formula & space group & functional & result \\
\hline
BaCa2Te3 & P-3m1 & the study of doping limits (r2SCAN+rVV10, against HSE06's band edges) & p-type Fermi-level pinning energy above the valence-band maximum -0.53 eV; E$_C$ − E$_F$ at the n-type doping limit -1.25 eV \\
stannite Cu$_2$ZnSiTe$_4$ & - & the study of doping limits (r2SCAN+rVV10, against HSE06's band edges) & p-type Fermi-level pinning energy above the valence-band maximum -0.13 eV; E$_C$ − E$_F$ at the n-type doping limit 0.70 eV; lower of the n-type and p-type doping limits -0.13 eV \\
Cd$_2$GeTeSe$_3$ & No. 1 & the study of doping limits (r2SCAN+rVV10, against HSE06's band edges) & p-type Fermi-level pinning energy above the valence-band maximum 0.24 eV; E$_C$ − E$_F$ at the n-type doping limit 0.05 eV \\
Y$_2$ZnO$_4$ & No. 12 & the study of doping limits (r2SCAN, against HSE06's band edges) & p-type Fermi-level pinning energy above the valence-band maximum 1.03 eV; E$_C$ − E$_F$ at the n-type doping limit 1.33 eV \\